Calculated properties

* Mg2SiO4 (No. 227): WC unit-cell volume 533.0 Å³, number of formula units Z 8
* PbSnO3 (Fd-3m): r2SCAN unit-cell volume 1198 Å³, number of atoms in the cell 80
* C15 Pt2La (No. 227): PBE cell volume V (Z = 8) 486.2 Å³
* BeMgSi2P4 (No. 82): r2SCAN conventional cell volume (16 atoms) 300.2 Å³
* Fe3Ga3N4Cl4 (No. 44): PBEsol unit-cell volume (28 atoms) 403.3 Å³
* NaRe2O6 (P4/mmm): r2SCAN cell volume 109.1 Å³, number of formula units Z 1
* manganese iron selenide (Mn2FeSe3) (No. 129): r2SCAN unit-cell volume 242.8 Å³, number of atoms in the cell 12, volume per atom 20.23 Å³
* Ge2Sn3 (No. 166): optB88-vdW unit cell volume (hexagonal axes) 944.0 Å³, number of formula units Z 6
* calcium zinc oxide (Ca2ZnO3) (No. 164): r2SCAN cell volume V (6 atoms) 74.13 Å³
* Y2O2(CO3) (No. 63): HSE06 cell volume (Z = 4) 386.9 Å³, volume per atom 12.09 Å³
* W3TaFe8 (P3m1): PBE (remark: doubtful) unit cell volume 148.9 Å³, number of formula units Z 1
* thallium lead vanadium oxide (Tl2PbVO4) (No. 11): r2SCAN+U cell volume 348.3 Å³, number of formula units Z 2
* Ni4InSi (Pmc21): r2SCAN cell volume V 146.3 Å³, number of formula units Z 2
* Mo3Pt (Pm-3m): EAM (force field) cell volume (Z = 1) 66.40 Å³
* BiSbF (No. 12): r2SCAN+rVV10 cell volume V (Z = 48) 3567 Å³
* FeGe8As7Te20 (Cm): r2SCAN+rVV10 volume of the unit cell 1945 Å³, number of atoms in the cell 72, volume per atom 27.02 Å³
* tungsten aluminum carbide (W3AlC2) (No. 194): PBEsol conventional cell volume 147.5 Å³, number of formula units Z 2, volume per atom 12.29 Å³
* GeHf4SnN8 (No. 6): PBE unit cell volume 218.5 Å³, number of atoms in the cell 14
* VGa4 (Im-3m): PBEsol unit cell volume 187.1 Å³, number of atoms in the cell 10
* sodium mercury selenide (NaHgSe) (No. 12): HSE06 (remark: doubtful: it relaxed to a cell whose proportions differ from the given one's by over 8%) unit-cell volume 368.2 Å³, number of atoms in the cell 12, volume per atom 30.68 Å³
* magnesium zinc sulfide (MgZn2S3) (No. 25): r2SCAN unit-cell volume (Z = 2) 246.9 Å³
* bcc Ta: optB88-vdW unit cell volume 36.27 Å³, number of atoms in the cell 2
* Lu2Ge2O7 (No. 12): r2SCAN+D3(BJ) volume of the unit cell 296.2 Å³, number of formula units Z 2, volume per atom 13.47 Å³
* potassium zinc vanadium oxide (KZnVO4) (No. 82): r2SCAN unit-cell volume (14 atoms) 249.2 Å³, volume per atom 17.80 Å³
* rhombohedral PbZrO3 (No. 160): r2SCAN volume of the unit cell (hexagonal axes, Z = 3) 221.2 Å³
* NbW2MoSe8 (P3m1): GFN1-xTB (tight binding) volume of the unit cell (12 atoms) 225.1 Å³
* potassium rubidium silver antimonide (KRb3Ag2Sb2) (No. 6): r2SCAN volume of the unit cell 297.1 Å³, number of formula units Z 1
* rubidium copper nickel chloride (Rb2CuNiCl6) (No. 164): LDA (remark: doubtful) unit cell volume (Z = 1) 218.4 Å³
* CoPdSi2 (Pmc21): optB86b-vdW unit cell volume 105.3 Å³, number of atoms in the cell 8, volume per atom 13.16 Å³
* As2FeAlO6 (No. 160): PET-OMat-S (machine-learned potential) conventional cell volume (hexagonal axes, 30 atoms) 376.3 Å³
* CaAl2SiC3 (P63mc): r2SCAN cell volume (14 atoms) 168.7 Å³, volume per atom 12.05 Å³
* ScBi2Se3SCl (No. 8): PBEsol unit-cell volume 388.4 Å³, number of formula units Z 2